First-principles data

[PBEsol] Fe6PtGe (P4/mmm): cell volume (Z = 1) = 95.49 Å³
[PBEsol] Sr2RhAuN (P4/mmm): unit cell volume = 106.2 Å³, number of atoms in the cell = 5, volume per atom = 21.24 Å³
[r2SCAN] tantalum vanadium nitride (TaV2N3) (P-6m2): unit cell volume = 55.98 Å³, number of atoms in the cell = 6
[HSE06] PbCl2 (Fm-3m): cell volume (Z = 4) = 346.2 Å³
[r2SCAN] thulium manganese gallium germanide (TmMn6GaGe5) (I-4m2): unit cell volume = 415.7 Å³, number of formula units Z = 2
[r2SCAN] LuNbO4 (P-4m2): volume of the unit cell (6 atoms) = 67.29 Å³
[PET-OMAD-S (machine-learned potential)] Be2SbN3 (Cmc2_1): cell volume V = 232.2 Å³, number of formula units Z = 4
[HISS] In2BiSb (P-4m2): cell volume (4 atoms) = 143.6 Å³
[PET-OMAD-S (machine-learned potential)] V2O5 (divanadium pentoxide) (Pmmn) (remark: doubtful: it relaxed to a cell whose proportions differ from the given one's by over 8%): unit cell volume = 179.8 Å³, number of atoms in the cell = 14
[r2SCAN+rVV10] protactinium tin antimonide (PaSnSb) (P4/nmm): unit cell volume = 160.6 Å³, number of formula units Z = 2
[vdW-DF-cx] olivine-type Mg2GeSe4: cell volume (28 atoms) = 669.5 Å³
[r2SCAN+rVV10] FeO (iron monoxide) (Pnma): unit cell volume = 75.12 Å³, number of formula units Z = 4
[PET-OMat-S (machine-learned potential)] Ir3Co2Al5 intermetallic (C2/m): volume of the unit cell (20 atoms) = 259.5 Å³
[r2SCAN+rVV10] C10H8Cl2N8Zn (Cc): volume of the unit cell (Z = 4) = 1310 Å³
[r2SCAN] AgGaGeSiAs4 (I-4): unit cell volume (Z = 2) = 366.6 Å³
[HSE06] Ca3Ga3Si2SbO14 (P321): unit-cell volume (Z = 1) = 286.1 Å³, volume per atom = 12.44 Å³
[AM05] CdSbS2Br (C2/m): unit cell volume (20 atoms) = 490.4 Å³
[HSE06] Ni2CuAl intermetallic (Fmmm): cell volume = 181.5 Å³, number of formula units Z = 4, volume per atom = 11.34 Å³
[r2SCAN] Ga5PAs4 (Imm2): cell volume V = 444.3 Å³, number of atoms in the cell = 20, volume per atom = 22.22 Å³
[PBE] CaF2 (calcium difluoride) (Pmc2_1): cell volume V = 88.22 Å³, number of atoms in the cell = 6
[PBEsol] H2TiWO6 (R3): volume of the unit cell (hexagonal axes, 30 atoms) = 253.4 Å³
[r2SCAN] SrGa2S4 (strontium gallium sulfide) (I422): volume of the conventional unit cell = 333.1 Å³, number of formula units Z = 2
[LDA] Zr4SbC2As (P-6m2): cell volume V = 131.2 Å³, number of atoms in the cell = 8
[r2SCAN] gallium zirconium nitride (GaZr4N3) (P6_3/mmc): cell volume V (Z = 2) = 225.1 Å³, volume per atom = 14.07 Å³